Calculations on Cs24PoSe36Th11 (Cm, monoclinic) with HSEsol yield a conventional cell volume of 5308 Å³ and a number of atoms in the cell of 144.